Li₂CdGeO₄ in No. 31 was studied in r2SCAN, of the electrons alone, at long wavelengths, where its refr. index equals 1.815 and its optical anisotropy Δn equals 0.075. Mg3NF3 in Pm-3m (+1.2% biaxial strain in the (111) plane) was studied in GW (G₀W₀@PBE), where its calculated Eg equals 6.20 eV.